Simulation summary

Crystal & Space group & Method & Total magnetic moment [μB per formula unit] \\
\hline
cubic Ni$_4$N & - & DFT-PBEsol & 1.39 \\
TaTe$_5$ & Cmcm & r²SCAN+rVV10 & 0.00 \\